First-principles data

Calculations on Ca2IrC (P4/mmm) with r2SCAN meta-GGA yield an interband part of Im ε(ω) at a photon energy of 3 eV of 5.7 and an interband part of Im ε(ω) at a photon energy of 5 eV of 2.8.

With r2SCAN meta-GGA, we obtain for HfZr6In5 (P2/m) an interband part of Im ε(ω) at a photon energy of 0.5 eV of 87, an interband part of Im ε(ω) at a photon energy of 0.75 eV of 55, an interband part of Im ε(ω) at a photon energy of 1 eV of 41, an interband part of Im ε(ω) at a photon energy of 1.25 eV of 26, an interband part of Im ε(ω) at a photon energy of 1.5 eV of 24 and an interband part of Im ε(ω) at a photon energy of 2 eV of 18.

With r2SCAN meta-GGA, we obtain for ScNi2Sn3 (I4/mmm) an interband part of Im ε(ω) at a photon energy of 0.5 eV of 66, an interband part of Im ε(ω) at a photon energy of 0.75 eV of 31, an interband part of Im ε(ω) at a photon energy of 1 eV of 24, an interband part of Im ε(ω) at a photon energy of 1.25 eV of 20, an interband part of Im ε(ω) at a photon energy of 1.5 eV of 23 and an interband part of Im ε(ω) at a photon energy of 2 eV of 20.

Calculations on Hf2TiN3 (I4/mmm) with r2SCAN meta-GGA yield an interband part of Im ε(ω) at a photon energy of 0.5 eV of 6.7, an interband part of Im ε(ω) at a photon energy of 0.75 eV of 3.9, an interband part of Im ε(ω) at a photon energy of 1 eV of 2.8, an interband part of Im ε(ω) at a photon energy of 1.25 eV of 13, an interband part of Im ε(ω) at a photon energy of 1.5 eV of 30 and an interband part of Im ε(ω) at a photon energy of 2 eV of 7.3.

Calculations on RhPdPt6 (P4/mmm) with r2SCAN meta-GGA yield an interband part of Im ε(ω) at a photon energy of 3 eV of 12 and an interband part of Im ε(ω) at a photon energy of 5 eV of 4.4.

Calculations on TlCu2S2 (I4/mmm) with r2SCAN meta-GGA yield an interband part of Im ε(ω) at a photon energy of 0.5 eV of 25, an interband part of Im ε(ω) at a photon energy of 0.75 eV of 5.7, an interband part of Im ε(ω) at a photon energy of 1 eV of 0.71, an interband part of Im ε(ω) at a photon energy of 1.25 eV of 0.44, an interband part of Im ε(ω) at a photon energy of 1.5 eV of 0.34 and an interband part of Im ε(ω) at a photon energy of 2 eV of 2.1.